At the r2SCAN+rVV10 with HSE06 band edges level, Li3PO4(100) on CaMg2Bi2(01-11), lattice match 2 shows a barrier height for holes going from the film to the substrate of -2.86 eV and a barrier height for electrons going from the substrate to the film of 4.54 eV.
At the r2SCAN+rVV10 with HSE06 band edges level, cubic CdS(110) on CuGaS2(110) shows a barrier height for holes going from the film to the substrate of -0.883 eV and a barrier height for electrons going from the substrate to the film of -0.957 eV.